Within r²SCAN, Sr3CaSn4O12 (strontium calcium tin oxide) (Pm, no. 6) is found to have a maximum Pockels coefficient r_max of 0.39 pm/V, a maximum electro-optic figure of merit n³r of 3.06 pm/V and a max. EO figure of merit n³r/εr (εr parallel to the field) of 0.18 pm/V. Within r²SCAN+rVV10, Cs3Bi2Cl9 (cesium nonachlorodibismuthate) (P-3m1, no. 164) is found to have a maximum Pockels coefficient r_max of 0.00 pm/V, a maximum electro-optic figure of merit n³r of 0.00 pm/V and a max. EO figure of merit n³r/εr (εr parallel to the field) of 0.00 pm/V. Within r²SCAN and r²SCAN+rVV10, KZnAs (potassium zinc arsenide) (P-6m2, no. 187) is found to have a maximum Pockels coefficient r_max of 2.88 pm/V, a maximum electro-optic figure of merit n³r of 95.6 pm/V and a max. EO figure of merit n³r/εr (εr parallel to the field) of 6.80 pm/V. Within r²SCAN, ScGaMoO6 (scandium gallium molybdenum oxide) (P4_2nm, no. 102) is found to have a maximum Pockels coefficient r_max of 8.98 pm/V, a maximum electro-optic figure of merit n³r of 130 pm/V and a max. EO figure of merit n³r/εr (εr parallel to the field) of 4.39 pm/V. Within r²SCAN and r²SCAN+rVV10, K6InTe4Cl (P63mc) is found to have a maximum Pockels coefficient r_max of 5.38 pm/V, a maximum electro-optic figure of merit n³r of 42.9 pm/V and a max. EO figure of merit n³r/εr (εr parallel to the field) of 5.28 pm/V. Within r²SCAN, Sr2SeO5 (I4mm) is found to have a maximum Pockels coefficient r_max of 2.10 pm/V, a maximum electro-optic figure of merit n³r of 11.0 pm/V and a max. EO figure of merit n³r/εr (εr parallel to the field) of 1.07 pm/V. TlSmP2Se6 (P2_1, no. 4) was studied in r²SCAN and r²SCAN+rVV10, where its maximum Pockels coefficient r_max equals 4.01 pm/V, its maximum electro-optic figure of merit n³r equals 79.9 pm/V and its max. EO figure of merit n³r/εr (εr parallel to the field) equals 6.88 pm/V. Within r²SCAN, LaScGe2O7 (C2, no. 5) is found to have a maximum Pockels coefficient r_max of 1.81 pm/V, a maximum electro-optic figure of merit n³r of 11.6 pm/V and a max. EO figure of merit n³r/εr (εr parallel to the field) of 1.10 pm/V. Within r²SCAN, K3VO2(SO4)2 (P2_1, no. 4) is found to have a maximum Pockels coefficient r_max of 2.76 pm/V, a maximum electro-optic figure of merit n³r of 9.61 pm/V and a max. EO figure of merit n³r/εr (εr parallel to the field) of 1.81 pm/V.